Formula	Space group	System	Theory	Remark	Result	experiment
Zr3NiCu2Al3 intermetallic	#189	-	r2SCAN	-	modulus of elasticity in shear 78.1 GPa; Young's modulus 197 GPa; Poisson coefficient 0.26; mass density 6.13 g/cm3; bulk modulus (K) 137 GPa; universal anisotropy 0.66	-
ordered Y3PTe0.5S1.5	#12	-	r2SCAN	-	partial DOS of Y 4d states at E_F per eV and Y atom 0.53; partial DOS of P 3p states at E_F per eV and P atom 0.057; partial DOS of Te 5s states at E_F per eV and Te atom 0.004; partial DOS of Te 5p states at E_F per eV and Te atom 0.069; partial DOS of S 3p states at E_F per eV and S atom 0.054	-
BeHgGe2As4	Aem2	-	r2SCAN	-	V/N 22.6 Å3/atom	-
Tb7NiI12 (terbium nickel iodide)	#148	-	r²SCAN+rVV10	4f levels left out	energy above the ground-state hull 0.0 meV atom⁻¹; mass density 6.24 g/cm3; net magnetisation without the 4f contribution 0.00 μB per formula unit	-
Rb7O2Cl3	#139	-	r²SCAN+rVV10	-	electron mass m* in the basal (ab) plane 0.45 m0; electron effective mass m_e* along the c direction 0.52 m0	-
Hf3Zr2Al intermetallic	#65	-	r2SCAN	-	CIELAB lightness L* 79; CIE 1976 a* coordinate 2; color parameter b* 2; C* (CIELAB color) 3	-
ScVO3 (scandium vanadium oxide)	#73	-	r²SCAN+U	-	E_f -3.22 eV/atom	-
orthorhombic Fe2N	-	-	PBEsol	-	E_f -0.17 eV/atom	formation enthalpy = -0.9 kcal/mol (ζ orthorhombic)
Ca4RhAu	P4/mmm	-	r2SCAN	-	electric field gradient (EFG) V_zz at calcium nuclei -0.64 ×10²¹ V/m²; electric field gradient asymmetry η at the calcium nucleus 0.94; magnitude of the Ca quadrupole coupling constant 0.631 MHz; highest NQR transition frequency for Ca 0.122 MHz; electric field gradient (EFG) V_zz at rhodium nuclei -0.61 ×10²¹ V/m²; electric field gradient asymmetry η at the rhodium nucleus 0.00	-
SrCmVO4	#39	-	r²SCAN+U	-	average electron effective mass 2.40 m0	-
HgAl2Te4 (mercury aluminum telluride)	#111	-	HSE06	-	calculated E_g 1.53 eV	-
ZrCoPtIn intermetallic	#216	-	HSE06	-	calculated E_g 0.00 eV	-
CsPrHgSe3 (cesium praseodymium mercury selenide)	#63	-	HSE06	4f levels left out	calculated direct band gap 2.26 eV; calculated band gap with SOC 2.15 eV; calculated direct band gap with SOC 2.15 eV	-
Ra3Y2Cu2PtO10	#12	-	r²SCAN+U	-	electric field gradient (EFG) V_zz at yttrium nuclei -6.60 ×10²¹ V/m²; electric field gradient asymmetry η at the yttrium nucleus 0.92; electric field gradient (EFG) V_zz at copper nuclei -8.89 ×10²¹ V/m²; electric field gradient asymmetry η at the copper nucleus 0.25; magnitude of the Cu quadrupole coupling constant 47.3 MHz; highest NQR transition frequency for Cu 23.9 MHz	-
Cs2NaVO4 (cesium sodium vanadium oxide)	#11	-	r2SCAN	-	rms vibrational amplitude of Cs in the a direction at 298 K 0.146 Å; square root of the b-axis mean-square displacement of Cs at 298 K 0.138 Å; rms displacement of Cs along c at 298 K 0.128 Å; rms vibrational amplitude of Na in the a direction at 298 K 0.119 Å; square root of the b-axis mean-square displacement of Na at 298 K 0.125 Å; rms displacement of Na along c at 298 K 0.123 Å	-
Sc4CO3	#166	-	r2SCAN	-	bulk modulus 176 GPa	-
Cs2CrBr2Cl2	Cmce	-	r²SCAN+U+rVV10	-	hole effective mass along the b axis 1.4 m0; hole mass parallel to the c-axis 1.4 m0; hole effective mass along the a axis 37 m0	-
Y2Fe3Al intermetallic	#194	-	r2SCAN	-	net magnetic moment μ 0.00 μB/atom	-
MnB (manganese boride)	#141	at 10 GPa	PBEsol	-	density of states within about 0.2 eV of the Fermi energy 0.734 states/eV per atom; spin polarisation of the electronic states near the Fermi level 25.05 %; largest single-site spin moment (m_max) 1.395 Bohr magnetons	-
Pnma LaYO3(100) on Fm-3m Ar(110)	-	-	r²SCAN+rVV10	-	work of separation W_sep 0.14 J/m²; closest atomic contact across the interface 3.17 Å; interface dipole (ID) 0.49 eV	-
SmMnO3 (samarium manganese oxide)	#62	-	r²SCAN+U	-	one-dimensional r.m.s. amplitude of vibration of samarium atoms at 0 K 0.031 Å; one-dimensional r.m.s. amplitude of vibration of manganese atoms at 0 K 0.037 Å; one-dimensional r.m.s. amplitude of vibration of oxygen atoms at 0 K 0.055 Å	-
B2GaAl2N5	#119	-	r2SCAN	-	V/N 8.7 Å3/atom	-
Pd5In6	Immm	-	r2SCAN	-	real part of the relative permittivity at 633 nm -5.0; optical dielectric constant (imaginary part, 633 nm) 9.7	-
LiScPt2Be8	R3m	temperature: 300	Boltzmann equation in PET-MAD, on a structure that the potential relaxed and DFT didn't	-	κ_C/(κ_P + κ_C) at 300 K (phonon BTE, ML potential) 3.45 %; MLIP-BTE ratio of four-phonon to total scattering for heat-conducting modes at T = 300 K 9.8 %; phonon MFP at 50% of cumulative κ_L at 300 K from the Boltzmann transport equation with an MLIP 110.4 nm; MLIP lattice thermal conductivity in the a direction at 300 K from the phonon BTE 9.48 W m-1 K-1; κ_ph,b (300 K, MLIP + BTE) 9.48 W m-1 K-1; phonon thermal conductivity along the c axis at 300 K from the BTE with an ML potential 7.46 W m-1 K-1	-
PtRu2O6 (platinum ruthenium oxide)	#164	-	r2SCAN	-	electron occupation of the 5d subshell per platinum atom 7.6; occupied Pt 5d band center relative to the valence band maximum -4.56 eV; electron occupation of the 4d subshell per ruthenium atom 6.0; occupied Ru 4d band center relative to the valence band maximum -3.92 eV; electron occupation of the 2p subshell per oxygen atom 4.8; occupied O 2p band center relative to the valence band maximum -4.98 eV	-
W3Te4 (tungsten telluride)	#176	lattice parameters set to Nb3Te4 values	PBEsol	-	lowest zone-center optical phonon frequency (negative if imaginary) 45.81 1/cm	-
AgMgGaTe3 (silver magnesium gallium telluride)	#8	(0 1 0) face	r2SCAN	-	surface energy 0.28 J/m²	-
amorphous Hf0.46Al0.34La0.2O1.73	-	-	r²SCAN with HSE06's shift	a learned potential made the glass	calculated Tauc bandgap E_g 5.691 eV; index of refraction (n) for 633 nm light 1.978	-
ordered InGaS2.5Se0.5	#5	-	HSE06	-	V/N 20.7 Å3/atom	-
amorphous In61Al39 oxide	-	-	r²SCAN+rVV10	a learned potential made the glass	electronic dielectric constant ε_el 3.77; ε_s 12.9	-
Zr5Se4 (zirconium selenide)	#87	-	LDA	-	density of states within about 0.2 eV of the Fermi energy 0.678 states/eV per atom	-
KTlAl2Br8	R-3	-	r²SCAN+rVV10 shifted to the HSE06 gap	-	ordinary index n_o at 589 nm (E ⊥ c) 1.82; n_c(589 nm) 1.83	-